Computed values

Q: What does DFT (PBEsol) give for CdZn4O5 (space group Immm)?
A: The unit cell volume is 209.1 Å³ and the number of atoms in the cell is 20.

Q: What does r2SCAN+D3(BJ) give for ordered VS1.5Se0.5 (space group #6)?
A: The unit cell volume (6 atoms) is 108.5 Å³ and the volume per atom is 18.08 Å³.

Q: What does DFT (LDA) give for Y2Rh3Cu (space group R-3m)?
A: The unit cell volume (hexagonal axes, 18 atoms) is 294.7 Å³.

Q: What does DFT (PBE) give for TaW3GeSi7 (space group Cm)?
A: The unit cell volume (Z = 2) is 339.4 Å³ and the volume per atom is 14.14 Å³.

Q: What does DFT (r2SCAN) give for Sr2CaInC (space group P4/mmm)?
A: The unit cell volume is 151.7 Å³ and the number of atoms in the cell is 5.

Task: estimate the PET-MAD-S 1.6 (machine-learned potential) result for simple cubic bismuth (space group #221).
Answer: unit cell volume (1 atom) 34.45 Å³ and volume per atom 34.45 Å³

Task: estimate the DFT (PBEsol) result for L21 AlCo2Mn.
Answer: unit cell volume 177.9 Å³, number of atoms in the cell 16 and volume per atom 11.12 Å³

Task: estimate the SCAN+rVV10 result for Ba2AlTaO6 (space group P4/mmm).
Answer: unit cell volume (10 atoms) 127.2 Å³

Task: estimate the r2SCAN+rVV10 result for ReS4V (space group #51).
Answer: unit cell volume 208.0 Å³ and number of formula units Z 2

Q: What does r2SCAN+rVV10 give for ordered Cs0.75K0.25S (space group #71)?
A: The unit cell volume is 586.6 Å³ and the number of atoms in the cell is 16.

Task: estimate the r2SCAN+U result for Ag2F8FePb (space group #10).
Answer: unit cell volume 175.4 Å³ and number of atoms in the cell 12

Task: estimate the r2SCAN+rVV10 result for I4In2Sr (space group #12).
Answer: unit cell volume (Z = 2) 584.6 Å³

Task: estimate the SevenNet-0 (machine-learned potential) result for AlMg3Pt4 (space group #139).
Answer: unit cell volume 249.5 Å³ and number of formula units Z 2

Task: estimate the r2SCAN+rVV10 result for KSe2Ta (space group #194).
Answer: unit cell volume (8 atoms) 178.2 Å³ and volume per atom 22.27 Å³

Q: What does r2SCAN+rVV10 give for BiCl6LiSr (space group #163)?
A: The unit cell volume (Z = 2) is 488.7 Å³.

Q: What does DFT (PBEsol) give for Co15Mo3Nb2Pt3Ta (space group #1)?
A: The unit cell volume (Z = 1) is 289.0 Å³ and the volume per atom is 12.04 Å³.

Task: estimate the DFT (r2SCAN) result for Al2NbTi3 (space group #164).
Answer: unit cell volume 99.36 Å³ and number of formula units Z 1

Task: estimate the rVV10 result for carbon dioxide (space group #136) (remark: doubtful: two programs disagree under rVV10).
Answer: unit cell volume 83.75 Å³ and number of formula units Z 2

Q: What does hybrid DFT (HSE06) give for MgS2Zn (space group #9)?
A: The unit cell volume is 679.9 Å³ and the number of formula units Z is 8.

Q: What does DFT (r2SCAN) give for chalcopyrite zinc germanium arsenide?
A: The unit cell volume is 360.5 Å³ and the number of formula units Z is 4.

Q: What does DFT (PBE) give for AlIn2N6Sc3 (space group #8)?
A: The unit cell volume is 343.2 Å³, the number of formula units Z is 2 and the volume per atom is 14.30 Å³.

Q: What does DFT (PBE) give for InN3Sc2 (space group #12)?
A: The unit cell volume is 287.8 Å³, the number of atoms in the cell is 24 and the volume per atom is 11.99 Å³.

Task: estimate the SevenNet-l3i5+D3(BJ) (machine-learned potential) result for Hg4MgSe7Zn2 (space group #44).
Answer: unit cell volume 756.4 Å³ and number of formula units Z 2

Task: estimate the hybrid DFT (HSE06) result for Al2GaN4Sc (space group #119).
Answer: unit cell volume 150.3 Å³ and number of formula units Z 2